Computed values

RaTiO3 (R3m)
functional: r²SCAN+rVV10
cell volume (hexagonal axes, 15 atoms): 204.8 Å³

Hf3Fe2Ni (P4/mmm)
functional: DFT-PBEsol
cell volume: 90.53 Å³
number of atoms in the cell: 6

Hf2Ir (I4/mcm)
functional: DFT-PBEsol
cell volume: 231.4 Å³
number of formula units Z: 4

La3ScSe6 (R-3)
functional: r²SCAN+rVV10
cell volume (hexagonal axes): 1854 Å³
number of atoms in the cell: 60
volume per atom: 30.90 Å³